Calculated properties

amorphous Ge–As–Te (20 at.% Ge, 19 at.% As and 61 at.% Te) / r2SCAN+rVV10 (remark: a learned potential made the glass; its conductivities tend to be high) / Cahill-Pohl lower limit to the thermal conductivity at room temperature 0.26 W/m·K / Cahill-Pohl lower limit to the thermal conductivity at high T 0.27 W/m·K / speed of sound (longitudinal) 2.37 km/s / shear-wave velocity V_S 1.28 km/s
Fe2AlGe [P4/mmm] / r2SCAN / cell volume per atom 12.2 Å³/atom
BaGe₂O₃ [Imma, No. 74] / SevenNet-l3i5 (machine-learned potential) / B_0 34 GPa
Ba₂TeBr₂F [Ibam, No. 72] / r2SCAN+rVV10 / Fermi-level density of states 0.17 per eV per atom
TaNb₂C₃ [C2/m, No. 12] / r2SCAN / B_0 321 GPa
Rb2Cu2TiS4 [P42/mcm], N on S's site / DD-RSH-CAM / acceptor level (0/−) above E_v 1.78 eV / acceptor level (0/−) below E_c 1.81 eV
K₅ClF₄ [R3̄m, No. 166] / r2SCAN shifted to the HSE06 gap / refractive index in the long-wavelength limit 1.45 / optical permittivity ε_opt 2.10 / n at 589 nm 1.46 / long-wavelength Δn 0.009 / birefringence Δn at 589 nm 0.010 / reciprocal dispersive power 72
La₅Pd₆In₁₁ [Cmmm, No. 65] / r2SCAN / formation enthalpy -0.78 eV per atom
Ir₂SnSi₂ [I4/mmm, No. 139], 119Sn Mössbauer spectrum / r2SCAN / Sn isomer shift relative to CaSnO₃ or SnO₂ 2.23 mm/s / Sn quadrupole splitting -0.62 mm/s / principal EFG component V_zz at the Sn site 7.42 ×10²¹ V/m² / Sn quadrupolar asymmetry parameter η_Q 0.00
Bi₄TeS₅ [P2₁/m, No. 11] / G₀W₀@r2SCAN / calculated electronic energy gap E_g in the G0W0 approximation 1.39 eV
Au3GaSbBi [P21/m], on the lattice of Au3InSbBi / HSE06 / calculated bandgap 0.00 eV
TlRu(SO₄)₂ [C2/m, No. 12] / HSE06 / largest unsigned sphere-projected magnetic moment among ruthenium sites 0.65 Bohr magnetons
C₁₂H₈Br₂AuN₄ [P1̄, No. 2], 7.5 GPa / r2SCAN+D3(BJ) / cell length a 6.185 Å / lattice parameter b 6.848 Å / cell length c 7.478 Å / calculated density 3.571 g/cm^3 / ⟨d_NN⟩ 1.275 Å / shortest center-to-vertex distance in the H coordination polyhedron 1.076 Å
Ti₃In [Pm3̄m, No. 221] / r2SCAN / ratio of absorption cross-section to particle volume for a small sphere suspended in water at wavelengths of 400 to 700 nm 16 μm²/μm³ / ratio of absorption cross-section to particle volume for a small sphere suspended in water at wavelengths of 700 to 1350 nm 3.5 μm²/μm³
Cu₃Mg₂SbO₆ [R3̄c, No. 167], 300 K / r2SCAN / phonon frequency below which 50% of the heat is carried for a grain size of 100 nm 117 1/cm / phonon frequency below which 90% of the heat is carried for a grain size of 100 nm 290 1/cm
AgGa(SeO4)2 [P-3] / r2SCAN + SOC / spin-orbit-induced spin splitting in the valence band 0.00 meV / linear spin-splitting coefficient for holes 0.00 eV Å / conduction band spin-splitting energy 0.00 meV / spin-splitting strength α in the conduction band 0.00 eV Å